At the GGA-PBE level, Sr2LaTaAs4 (#12) shows a unit cell volume of 427.2 Å³ and a number of atoms in the cell of 16.
According to r2SCAN+rVV10, CsGd2AlTa2O10 (P21/c) has a unit cell volume of 430.1 Å³ and a number of formula units Z of 2.
At the r2SCAN meta-GGA level, Sc2SnC MAX phase shows a unit cell volume (8 atoms) of 145.9 Å³ and a volume per atom of 18.24 Å³.
At the r2SCAN meta-GGA level, HfTaV2ReOs (#8) shows a unit cell volume (Z = 2) of 190.4 Å³.
According to HSE06 hybrid DFT, LiGaSi2N4 (#9) has a unit cell volume (32 atoms) of 313.0 Å³.
At the SevenNet-l3i5 (machine-learned potential) level, MnPtS2 (#164) (remark: not the ground state) shows a unit cell volume of 69.81 Å³ and a number of atoms in the cell of 4.
According to SevenNet-0 (machine-learned potential), NbTaCo2 (#123) has a unit cell volume of 59.00 Å³ and a number of formula units Z of 1.
According to r2SCAN meta-GGA, MoIr2Co (Ama2) has a unit cell volume (16 atoms) of 219.5 Å³.
At the GGA-PBEsol level, TiNb3 (P4/nmm) shows a unit cell volume (8 atoms) of 138.0 Å³.
At the r2SCAN meta-GGA level, CsK2MgF5 (Immm) shows a unit cell volume (Z = 2) of 309.4 Å³.
At the GGA-PBE level, SnGe (#194) shows a unit cell volume of 100.5 Å³ and a number of atoms in the cell of 4.
At the CHGNet 0.3.0 (machine-learned potential) level, Li6NBr3 (#87) shows a unit cell volume of 361.0 Å³, a number of formula units Z of 2 and a volume per atom of 18.05 Å³.
At the r2SCAN+rVV10 level, Pb3CdTe4 (#38) shows a unit cell volume (Z = 2) of 528.2 Å³.
At the r2SCAN+rVV10 level, Ru2WO7 (#2) shows a unit cell volume of 217.2 Å³ and a number of formula units Z of 2.
At the PET-OMat-S (machine-learned potential) level, RuBiFe2O6 (#146) (remark: not the ground state) shows a unit cell volume (hexagonal axes) of 369.0 Å³ and a number of atoms in the cell of 30.
According to GGA-PBEsol, CaMgGa3 (I-4m2) has a unit cell volume of 203.4 Å³ and a number of formula units Z of 2.
According to GGA-PBEsol, ScInN2 (#156) has a unit cell volume of 173.9 Å³ and a number of atoms in the cell of 12.
According to r2SCAN+rVV10, Sr2Mg12Mn4Rh9Pd8 (#160) has a unit cell volume (hexagonal axes, Z = 3) of 1716 Å³ and a volume per atom of 16.34 Å³.
According to r2SCAN+rVV10, Nb2PdSe4S2 (#12) has a unit cell volume (18 atoms) of 380.9 Å³.
According to HSE06 hybrid DFT, ThTaN3 (#62) has a unit cell volume of 268.6 Å³ and a number of formula units Z of 4.
According to r2SCAN meta-GGA, Hg10Zn6BeTcO18 (#1) has a unit cell volume (36 atoms) of 568.4 Å³.
According to r2SCAN+rVV10, Rb22Zn5As10O (P-1) has a unit cell volume (76 atoms) of 2945 Å³.
According to r2SCAN0, MgSc2HfO6 (R3) has a unit cell volume (hexagonal axes) of 343.1 Å³ and a number of atoms in the cell of 30.
According to GGA-PBEsol, LuSeF (#129) has a unit cell volume of 98.63 Å³ and a number of atoms in the cell of 6.